Simulation summary

[r2SCAN+rVV10] Y8CAs3Se3 [R-3m, rhombohedral]: reflectance (450 nm) = 30 %, reflectance (550 nm) = 25 %, reflectance (633 nm) = 18 %, reflectance (650 nm) = 18 %
[r2SCAN] Zr3SnC [Cmcm, orthorhombic]: reflectance (450 nm) = 46 %, reflectance (550 nm) = 43 %, reflectance (633 nm) = 46 %, reflectance (650 nm) = 47 %
[r2SCAN] PdInSn3 [C2/m, monoclinic]: reflectance (450 nm) = 73 %, reflectance (550 nm) = 73 %, reflectance (633 nm) = 74 %, reflectance (650 nm) = 74 %
[r2SCAN] LaV2Al20 [Fd-3m]: reflectance (450 nm) = 62 %, reflectance (550 nm) = 67 %, reflectance (633 nm) = 69 %, reflectance (650 nm) = 71 %
[r2SCAN] W2MoCoB3 [Cmcm, orthorhombic]: reflectance (450 nm) = 52 %, reflectance (550 nm) = 58 %, reflectance (633 nm) = 59 %, reflectance (650 nm) = 59 %
[r2SCAN] La3HfPd12 [P4/mmm, tetragonal]: reflectance (450 nm) = 52 %, reflectance (550 nm) = 56 %, reflectance (633 nm) = 52 %, reflectance (650 nm) = 51 %
[r2SCAN] Sc2Ni2In [P4/mbm, tetragonal]: reflectance (450 nm) = 52 %, reflectance (550 nm) = 53 %, reflectance (633 nm) = 57 %, reflectance (650 nm) = 58 %
[r2SCAN] BaMg11Ag [C2/m, monoclinic]: reflectance (450 nm) = 80 %, reflectance (550 nm) = 80 %, reflectance (633 nm) = 80 %, reflectance (650 nm) = 80 %
[r2SCAN] Ti2MnNiPt2Al2 [P-4m2, tetragonal]: reflectance (450 nm) = 55 %, reflectance (550 nm) = 54 %, reflectance (633 nm) = 50 %, reflectance (650 nm) = 49 %
[r2SCAN+rVV10] Sr3La3ScSe8 [R-3m, rhombohedral]: reflectance (450 nm) = 18 %, reflectance (550 nm) = 13 %, reflectance (633 nm) = 12 %, reflectance (650 nm) = 13 %
[r2SCAN] TiTa2Ir3 [Cmmm, orthorhombic]: reflectance (450 nm) = 56 %, reflectance (550 nm) = 51 %, reflectance (633 nm) = 47 %, reflectance (650 nm) = 47 %
[r2SCAN] La2FeAgN [P4/mmm, tetragonal]: reflectance (450 nm) = 44 %, reflectance (550 nm) = 48 %, reflectance (633 nm) = 46 %, reflectance (650 nm) = 45 %